Computed values

r2SCAN-L run on CuGaO2 [#5], I-4 order (remark: doubtful: it includes the strain energy of another functional's geometry) finished: energy relative to the ordered I-42d structure = -8.283 meV/atom